LaGeS$_3$ (P2$_1$/c, no. 14), at 300 K
functional: r2SCAN
κ$_{lat}$: 1.4 W m⁻¹ K⁻¹
phonon thermal conductivity of the isotopically pure crystal: 1.4 W m⁻¹ K⁻¹
phonon thermal conductivity for a grain size of 100 nm: 1.0 W m⁻¹ K⁻¹
phonon thermal diffusivity: 0.89 mm²/s
C$_V$: 1.56 MJ/(m³ K)
heat-capacity-weighted anharmonic linewidth (% of frequency): 2.6

fcc Co (110)/cubic ZnFe$_2$O$_4$ (110) interface
functional: r²SCAN+rVV10
smallest cross-interface atomic separation: 1.83 Å
interface dipole: -0.35 eV

A15 Nb$_3$Al (Pm$\bar{3}$n, no. 223), Au at the Al position (AuAl), 1 in 8
functional: TM
density of states within about 0.4 eV of the Fermi energy: 1.201 states/eV per atom

Mo$_5$N$_6$ (P6$_3$/mcm, no. 193)
functional: r2SCAN
mass density: 8.17 g/cm3
E$_{coh}$ per atom: 5.77 eV per atom
electronic density of states at the Fermi level N(E$_F$): 0.083 per eV per atom